DFT results

LaBS3 (space group #33) was studied in r²SCAN, where its energy separation ΔE to the next valence band equals 0.00 eV.
Within r²SCAN, Rb4PbO3 (space group #61) is found to have an energy separation ΔE to the next valence band of 0.00 eV.
Within r²SCAN, TlAgHfS3 (space group #11) is found to have an energy separation ΔE to the next valence band of 0.17 eV.
Rb3La2NdTe6 (space group #12) was studied in r²SCAN+rVV10, where its energy separation ΔE to the next valence band equals 0.00 eV.
Cs3TlF6 (space group I4/mmm) was studied in r²SCAN, where its energy separation ΔE to the next valence band equals 0.41 eV.
Within r²SCAN+rVV10, CsScBr4 (space group #15) is found to have an energy separation ΔE to the next valence band of 0.00 eV.
C10H4N2S6 (space group #2) was studied in r²SCAN+rVV10, where its energy separation ΔE to the next valence band equals 0.19 eV.
Within r²SCAN, InS2BrO8 (space group #12) is found to have an energy separation ΔE to the next valence band of 0.40 eV.
Within r²SCAN+rVV10, K2Cd2SnTe4 (space group #12) is found to have an energy separation ΔE to the next valence band of 0.92 eV.
Ba2CdB6O12 (space group #148) was studied in r²SCAN, where its energy separation ΔE to the next valence band equals 0.08 eV.
AgZn2GaTe4 (space group #121) was studied in r²SCAN+rVV10, where its energy separation ΔE to the next valence band equals 0.00 eV.
Within r²SCAN, RbTlMgF4 (space group I4mm) is found to have an energy separation ΔE to the next valence band of 1.58 eV.
Within r²SCAN, Bi3TiNbO9 (space group #4) is found to have an energy separation ΔE to the next valence band of 0.23 eV.
Ac2Ta2O7Cl2 (space group C2/m) was studied in r²SCAN, where its energy separation ΔE to the next valence band equals 0.14 eV.
Be3(AsO4)2·2H2O (space group #15) was studied in r²SCAN, where its energy separation ΔE to the next valence band equals 0.02 eV.
Within r²SCAN, ordered Cs0.5K0.5TlF2 (space group #10) is found to have an energy separation ΔE to the next valence band of 0.77 eV.
Within r²SCAN+rVV10, ordered Cs1.5Rb0.5WS4 (space group #164) is found to have an energy separation ΔE to the next valence band of 0.00 eV.
Within r²SCAN, NaTlCd2O4 (space group #139) is found to have an energy separation ΔE to the next valence band of 0.12 eV.
Ag2(NO3)Cl (space group Pnma) was studied in r²SCAN, where its energy separation ΔE to the next valence band equals 0.00 eV.
C10H12F6O6 (space group #14) was studied in r²SCAN+rVV10, where its energy separation ΔE to the next valence band equals 0.00 eV.
K2Ca2Si2O7 (space group #162) was studied in r²SCAN, where its energy separation ΔE to the next valence band equals 0.00 eV.
Within r²SCAN+rVV10, CuInHfTe3 (space group P21/m) is found to have an energy separation ΔE to the next valence band of 0.08 eV.
Within r²SCAN, SrZrO3 (space group #74) is found to have an energy separation ΔE to the next valence band of 0.09 eV.
Within r²SCAN, Na5LiCl6 (space group #12) is found to have an energy separation ΔE to the next valence band of 0.00 eV.